r²SCAN with spin–orbit coupling predicts that holes in AuPS4 (space group P-1) (remark: The undoped crystal's own electrons and holes change the coefficient by 10 μV/K or more up to 10¹⁸ per cm³ at 900 K, and the second set's often at heavier doping and lower temperature too. Those values hang on the gap, and on giving electrons and holes the same relaxation time. r2SCAN usually makes a gap too narrow. HSE06 gives these bands a gap of 1.90 eV) has a Seebeck coefficient at 300 K (doping 1e+18 per cm³) of 530 μV/K, a Seebeck coefficient at 300 K (doping 1e+19 per cm³) of 334 μV/K, a Seebeck coefficient at 300 K (doping 1e+20 per cm³) of 153 μV/K and a Seebeck coefficient at 300 K (doping 1e+21 per cm³) of 46 μV/K.
r²SCAN+rVV10 shifted to the HSE06 gap gives Cs$_{4}$KTl$_{3}$Br$_{8}$ (space group R$\bar{3}$m, rhombohedral) an onset of direct absorption at 1 per μm of 4.53 eV, a calculated onset above band gap of 0.30 eV, an onset of direct absorption at 10 per μm of 5.16 eV, a direct absorption at 589 nm of 0.00 per μm and an efficiency of an ideal solar cell 0.5 μm thick by direct absorption of 0.0 %.
r²SCAN+rVV10 gives the Bi(0001)/WSe$_{2}$(0001) interface (remark: this method failed a lab check: work of separation) a work of separation of 0.29 J/m².
r²SCAN+rVV10 predicts that amorphous Ta$_{0.65}$Al$_{0.27}$Zr$_{0.08}$O$_{2.19}$ (remark: a learned potential made the glass) has a harmonic heat capacity (500 K) of 0.412 J/(g K) and a harmonic heat capacity (600 K) of 0.429 J/(g K).
r2SCAN predicts that MgHfZn$_{3}$ (space group Cmcm, orthorhombic) has a wavelength (dip in reflectance) of 550 nm and a reflectance (dip in reflectance) of 56 %.
r²SCAN+rVV10 gives I4/mmm Gd2BiO2(001) on I4/mmm Sr4P2O(001) (remark: this method failed a lab check: work of separation) a work of separation of 0.77 J/m².
HSE06 predicts that Y8FeNi7Bi8 (space group F-43m) has a calculated band gap of 0.00 eV.
RPA@r²SCAN gives CdMgSeTe (space group R3m, rhombohedral) a formation energy of -0.96 eV/atom.
r2SCAN gives Y3ONSe2 (space group C2/m) a mean phonon frequency (Y) of 172 cm-1, a mean phonon frequency (O) of 399 cm-1, a mean phonon frequency (N) of 473 cm-1 and a mean phonon frequency (Se) of 139 cm-1.
HSE06 with spin–orbit coupling gives hole-type charge carriers in potassium yttrium borohydride (space group Cmcm, orthorhombic) a highest power factor over relaxation time (300 K) of 8.6 ×10¹⁰ W/(m K² s).
r²SCAN+U predicts that Cs$_{5}$Ni$_{2}$Fe$_{3}$O$_{10}$ (space group C2, monoclinic) has a magnetic moment of 0.00 μB/atom.
HSE06 gives a (100)-oriented Y$_{2}$MnS$_{4}$ surface (space group Cmc2$_{1}$, orthorhombic) (Y$_{2}$MnS$_{4}$ termination above Y$_{2}$MnS$_{4}$, from the bulk band edges) a surface ionization energy of 6.11 eV.